Computed values

rubidium uranium neptunium oxide (Rb₃U₂NpO₉) (P3̄m1) was studied in r²SCAN+U, where its unit cell volume equals 243.3 Å³ and its number of atoms in the cell equals 15.
Within SevenNet-0 (machine-learned potential), double perovskite Ba₂ScNbO₆ is found to have a unit cell volume of 578.8 Å³, a number of atoms in the cell of 40 and a volume per atom of 14.47 Å³.
Within PBE, Ru (Fm-3m) is found to have a unit cell volume (4 atoms) of 55.20 Å³ and a volume per atom of 13.80 Å³.
MgZnSiAl₂ (I4mm) was studied in PET-OMAD-S (machine-learned potential), where its unit cell volume equals 176.3 Å³ and its number of atoms in the cell equals 10.
the Ni-Rh compound Ni₂Rh₁₃ (P1̄) was studied in r2SCAN, where its unit cell volume equals 206.2 Å³ and its number of atoms in the cell equals 15.
Within r2SCAN, the Sc-Zr-Rh compound Sc₄ZrRh (P4/mmm) is found to have a unit cell volume (6 atoms) of 132.4 Å³ and a volume per atom of 22.07 Å³.
the Na-Ba-Mg-Sn compound Na₃BaMgSn (P4/nmm) was studied in r2SCAN, where its unit cell volume equals 452.0 Å³, its number of atoms in the cell equals 12 and its volume per atom equals 37.67 Å³.
Within r2SCAN, cesium calcium vanadium oxide (CsCa₂V₃O₁₀) (P4/mmm) is found to have a unit cell volume (16 atoms) of 200.8 Å³.
the Th-Pt-In-Sn compound Th₂Pt₄InSn (P3̄m1) was studied in r2SCAN, where its unit cell volume (Z = 1) equals 172.5 Å³.
calcium manganese copper oxide (Ca₃MnCuO₅) (Imm2) was studied in AM05, where its unit cell volume (20 atoms) equals 244.6 Å³.
Within r²SCAN-L, the Ti-W compound Ti₅W (Cmmm) is found to have a unit cell volume (12 atoms) of 204.1 Å³ and a volume per atom of 17.01 Å³.
niobium molybdenum carbide (NbMo₂C₂) (R3̄m) was studied in r²SCAN+SOC, where its unit cell volume (hexagonal axes) equals 180.0 Å³ and its number of formula units Z equals 3.
molybdenum chromium boride (MoCr₃B₄) (Imm2) was studied in r2SCAN, where its unit cell volume (Z = 2) equals 142.1 Å³.
Within PBE+U, Ni₃V₂O₈ (nickel orthovanadate) (Cmce) is found to have a unit cell volume of 584.5 Å³, a number of formula units Z of 4 and a volume per atom of 11.24 Å³.
YSi₂N₃ (Cmcm) was studied in r2SCAN, where its unit cell volume equals 298.8 Å³ and its number of atoms in the cell equals 24.
Tl2SeO4 (Pnma) was studied in AM05 (remark: it relaxed far from the starting structure), where its unit cell volume (28 atoms) equals 552.4 Å³.
Mn₃Sn(PO₄)₆ (P1) was studied in r²SCAN+U, where its unit cell volume equals 422.3 Å³ and its number of formula units Z equals 1.
lanthanum indium nitride (LaIn₂N₃) (P3̄m1) was studied in PBEsol, where its unit cell volume (Z = 1) equals 85.49 Å³.
GaAl6P3As4 (C2/m) was studied in PET-OMat-S (machine-learned potential), where its unit cell volume equals 498.7 Å³ and its number of formula units Z equals 2.
Within LDA, ordered NiSe₀.₅Te₀.₅ (P4mm) is found to have a unit cell volume (4 atoms) of 69.35 Å³ and a volume per atom of 17.34 Å³.
Within rVV10, cobalt nickel telluride (CoNiTe₄) (P2/m) is found to have a unit cell volume of 144.0 Å³ and a number of formula units Z of 1.
ordered BeSiSb₀.₅As₁.₅ (Pmma) was studied in r2SCAN, where its unit cell volume equals 323.8 Å³ and its number of atoms in the cell equals 16.
CsBi₄Te₆ (cesium bismuth telluride) (C2/m) was studied in PBEsol, where its unit cell volume equals 3174 Å³, its number of formula units Z equals 8 and its volume per atom equals 36.07 Å³.
rock-salt SrSe (Fm-3m) was studied in PBE+D3(BJ), where its unit cell volume (8 atoms) equals 243.6 Å³ and its volume per atom equals 30.45 Å³.
Ba2CuAs (Fm-3m) was studied in SevenNet-0 (machine-learned potential), where its unit cell volume equals 509.8 Å³, its number of formula units Z equals 4 and its volume per atom equals 31.87 Å³.
Sr2CaTa3O9 (P4/mmm) was studied in MACE-MPA-0 (machine-learned potential), where its unit cell volume equals 198.9 Å³ and its number of atoms in the cell equals 15.
cesium barium zirconium oxide (CsBa₆Zr₇O₂₁) (R3̄) was studied in PBEsol, where its unit cell volume (hexagonal axes) equals 1545 Å³, its number of formula units Z equals 3 and its volume per atom equals 14.71 Å³.
Within r2SCAN, strontium copper germanide (SrCu₄Ge₃) (P4/mmm) is found to have a unit cell volume of 136.1 Å³ and a number of atoms in the cell of 8.
defect chalcopyrite mercury indium selenide was studied in PET-MAD-S 1.6 (machine-learned potential), where its unit cell volume (14 atoms) equals 411.7 Å³.
In₅P₂As₂Sb (I4̄m2) was studied in PBEsol, where its unit cell volume equals 565.1 Å³, its number of formula units Z equals 2 and its volume per atom equals 28.26 Å³.
Within r²SCAN+rVV10, Ba₂OTe (P4/nmm) is found to have a unit cell volume of 253.6 Å³ and a number of atoms in the cell of 8.
Within PBEsol, the Ag-Co-Sn compound Ag₃Co₃Sn₂ (P4mm) is found to have a unit cell volume of 122.9 Å³, a number of atoms in the cell of 8 and a volume per atom of 15.36 Å³.